Computed values

r2SCAN+rVV10 predicts that orthorhombic Sc3HfSb4 (#65) has a free-carrier plasma energy without interband screening of 3.74 eV, a minimum unscreened ħω_p over polarizations of 3.68 eV, a lowest plasmon frequency of 16.34 eV, a solar-weighted absorptance of an optically thick sample of 56 %, a fraction of daylight transmitted by a 10-nm-thick film of 28 % and a hyperbolic bandwidth of 0.00 eV.
r2SCAN predicts that trigonal KSeO3F (#164) has an EFG tensor eigenvalue V_zz for Se of 20.2 ×10²¹ V/m², an EFG asymmetry parameter η at the Se site of 0.00, an EFG tensor eigenvalue V_zz for O of 18.1 ×10²¹ V/m², an EFG asymmetry parameter η at the O site of 0.23, an abs(C_Q) for O of 11.2 MHz and a highest NQR transition frequency for O of 3.32 MHz.
PBEsol predicts that SiSn (P-3m1) has a volume per atom of 26.9 Å³ per atom.
r2SCAN with HSE06 band edges predicts that the point defect Ga(i) in monoclinic Pr4Ga2O9 (#14) (at the chemical potential limit most favorable to the defect) (remark: further charges may be stable) has a formation energy (E_F = E_g/2) of 0.02 eV.
r2SCAN predicts that Zr6IrAs2 (P-62m) has a hyperbolic bandwidth of 0.00 eV and an interband ε_2 averaged over 800–2500 nm of 38.
RPBE predicts that the (010) surface of Ba4InO (Cmcm) (remark: on (010), next to Ba and In) has a dissociation barrier of adsorbed N2 (RPBE) of 1.88 eV, an activation barrier E_a for dissociating gaseous N2 on the surface, calculated with the RPBE functional of 1.15 eV, an E_ads(dissociated N2, adjacent fragments, RPBE) of -0.21 eV and a DFT-RPBE transition state energy for dissociative chemisorption of N2 of 1.15 eV.
r2SCAN with HSE06 band edges predicts that the point defect Si(i) in 24R-SiC (remark: further charges may be stable) has a (4+/2+) defect level above the top of the valence band of 1.12 eV, a (4+/2+) defect level below the bottom of the conduction band of 1.49 eV, a (2+/+) defect level above the top of the valence band of 2.44 eV and a (2+/+) defect level below the bottom of the conduction band of 0.17 eV.
r2SCAN predicts that cubic Hf2ReRh (#225) has a volume per atom of 17.2 Å³ per atom.
r2SCAN gives NaErWMoO8 (I-4) an E_f of -2.70 eV/atom.
r2SCAN gives orthorhombic Y3O4Br (#63) (remark: without LO-TO splitting) a highest phonon wavenumber at q = 0 (without LO–TO splitting) of 593 1/cm.
r2SCAN+rVV10 predicts that monoclinic C14H19NO (#7) has an incompressibility of 13 GPa.
r2SCAN predicts that Pr2O2(CN2) (P-3m1) (at 300 K) has a median phonon group velocity (heat-carrying modes, κ_max direction) of 2.2 km s⁻¹ and a median phonon lifetime (heat-carrying modes, κ_max direction) of 9.8 ps.
mBEEF predicts that cubic Y3InO (#221) has a volume per atom of 21.8 Å³ per atom.
r2SCAN gives orthorhombic Ba2Sc2Se5 (#36) a D_calc of 4.90 g/cm³, an energy above the convex hull of competing phases of 52 meV atom⁻¹ and an atomization energy per atom of 4.88 eV/atom.
r2SCAN+rVV10 gives trigonal NiTiB6N6F6 (#147) a volume per atom of 10.1 Å³ per atom.
r2SCAN gives rhombohedral Ba8W3Re2O24 (#166) an E_f of -2.69 eV/atom.